Computed values

K3MnCrO8 (potassium manganese chromium oxide) (space group R3m) by r2SCAN → size of the Cr NMR quadrupolar coupling C_Q 3.41 MHz, position of the highest-frequency peak in the chromium NQR spectrum 1.70 MHz
Sr2GdTaO6 (strontium gadolinium tantalum oxide) (space group P21/c) by r2SCAN → size of the Gd NMR quadrupolar coupling C_Q 110 MHz, position of the highest-frequency peak in the gadolinium NQR spectrum 55.7 MHz, EFG V_zz (Ta) 3.89 ×10²¹ V/m², (V_xx − V_yy)/V_zz at the Ta site 0.72, size of the Ta NMR quadrupolar coupling C_Q 299 MHz, position of the highest-frequency peak in the tantalum NQR spectrum 60.4 MHz
Rb2MnSe2 (rubidium manganese selenide) (space group Ibam) by r2SCAN+rVV10 → size of the Mn NMR quadrupolar coupling C_Q 12.1 MHz, position of the highest-frequency peak in the manganese NQR spectrum 3.62 MHz, EFG V_zz (Se) -6.02 ×10²¹ V/m², (V_xx − V_yy)/V_zz at the Se site 0.32
CaCuSi (calcium copper silicide) (space group I41md) by r2SCAN → size of the Cu NMR quadrupolar coupling C_Q 37.3 MHz, position of the highest-frequency peak in the copper NQR spectrum 19.0 MHz, EFG V_zz (Si) 2.73 ×10²¹ V/m², (V_xx − V_yy)/V_zz at the Si site 0.57